{"formula": "CsNaSe", "sg": "P4/nmm", "xc": "r2SCAN+rVV10", "electron DOS mass m_de [m_0]": 0.27, "300 K effective density of conduction-band states N_C [cm⁻³]": 3.4e+18, "splitting between the lowest and second-lowest conduction bands [eV]": 0.13, "m_h* [m_0]": 1.8, "m_h* (DOS) [m_0]": 2.8, "hole effective density of states (Nv) at 300 K [cm⁻³]": 1.2e+20}
{"formula": "C6H16Cl2N12O", "sg": "Cmc21", "xc": "r2SCAN+rVV10", "electron DOS mass m_de [m_0]": 3.6, "300 K effective density of conduction-band states N_C [cm⁻³]": 1.7e+20, "splitting between the lowest and second-lowest conduction bands [eV]": 0.00, "m_h* [m_0]": 15, "m_h* (DOS) [m_0]": 15, "hole effective density of states (Nv) at 300 K [cm⁻³]": 1.4e+21}